Sc2Zr5O13 (R3) by r2SCAN shifted to the HSE06 gap => n(E ⊥ c) at 589 nm 2.16, n (E ∥ c, λ = 589 nm) 2.15
Li₃AgH₄ (Pmn2₁) by r2SCAN shifted to the HSE06 gap => a-axis refractive index at 589 nm 2.09, refractive index along the b axis at 589 nm 2.10, n (E ∥ c, λ = 589 nm) 2.16
CH₄AgClN₂S (Pbca) by r2SCAN+rVV10 shifted to the HSE06 gap => a-axis refractive index at 589 nm 1.85, refractive index along the b axis at 589 nm 2.06, n (E ∥ c, λ = 589 nm) 2.04
Rb₄ScSbCl₁₂ (P4/mmm) by r2SCAN+rVV10 shifted to the HSE06 gap => n(E ⊥ c) at 589 nm 1.85, n (E ∥ c, λ = 589 nm) 1.88
MgSnAsP (I2₁2₁2₁) by r2SCAN+rVV10 shifted to the HSE06 gap => a-axis refractive index at 589 nm 3.51, refractive index along the b axis at 589 nm 3.48, n (E ∥ c, λ = 589 nm) 3.55
BaSrSi₄O₄N₄ (P1) by r2SCAN shifted to the HSE06 gap => refractive index at 589 nm at 27° to the c axis 1.81, n(589 nm) at 39° from the a axis 1.84, index of refraction at 589 nm along a principal axis tilted 44° from b 1.84
Dion–Jacobson CsNdTa₂O₇ (P4/mmm) by r2SCAN shifted to the HSE06 gap => n(E ⊥ c) at 589 nm 1.98, n (E ∥ c, λ = 589 nm) 2.03
K₃GaSb₂ (Ibam) by r2SCAN+rVV10 shifted to the HSE06 gap => a-axis refractive index at 589 nm 3.37, refractive index along the b axis at 589 nm 2.81, n (E ∥ c, λ = 589 nm) 3.51
K3NaBe2H8 (P-3m1) by r2SCAN shifted to the HSE06 gap => n(E ⊥ c) at 589 nm 1.65, n (E ∥ c, λ = 589 nm) 1.64
NaNp₅S₈ (I-4) by r2SCAN shifted to the HSE06 gap => n(E ⊥ c) at 589 nm 3.54, n (E ∥ c, λ = 589 nm) 3.83
Na₂TlFeO₄ (P2/m) by r2SCAN+U shifted to the HSE06 gap => n(589 nm, E ⊥ ab) 2.01, refractive index along the b axis at 589 nm 2.22, a-axis refractive index at 589 nm 2.25
Na₂CuMnF₈ (C2/m) by r2SCAN+U shifted to the HSE06 gap => n(589 nm) at 3° from the a axis 1.47, refractive index along the b axis at 589 nm 1.53, refractive index approximately perpendicular to (001) at a wavelength of 589 nm 1.57
La₃MnGa₅O₁₄ (P321) by r2SCAN+U shifted to the HSE06 gap => n(E ⊥ c) at 589 nm 1.98, n (E ∥ c, λ = 589 nm) 2.03
Rb₂Li₂PaTe₄ (C2/m) by r2SCAN+rVV10 shifted to the HSE06 gap => refractive index at 589 nm at 6° to the c axis 2.31, n (λ = 589 nm, E nearly ⊥ bc) 2.41, refractive index along the b axis at 589 nm 2.43
KTiPSe₅ (C2/m) by r2SCAN+rVV10 shifted to the HSE06 gap => refractive index at 589 nm at 14° to the c axis 2.84, n(589 nm) at 23° from the a axis 3.16, refractive index along the b axis at 589 nm 4.83
Na₃Mn₂USe₆ (C2/m) by r2SCAN shifted to the HSE06 gap => n(589 nm) at 32° from the a axis 2.51, refractive index at 589 nm at 13° to the c axis 2.50, refractive index along the b axis at 589 nm 2.74